| Formula | Space group | System | Functional | Level above valence band [eV] | Hopping barrier [eV] |
|---|---|---|---|---|---|
| HfTiO4 | I41/a | self-trapped hole | DFT-r2SCAN | 1.54 | 0.14 |